Calculated properties

compound, space group, theory, result
BiMnInO6, P-31c, r2SCAN+U, Mn–O nearest-neighbor distance 1.90 Å; Bi–O nearest-neighbor distance 2.10 Å; In–O nearest-neighbor distance 2.20 Å
IrTiZr, Pnma, r²SCAN, Ti–Ir nearest-neighbor distance 2.53 Å; Zr–Ir nearest-neighbor distance 2.68 Å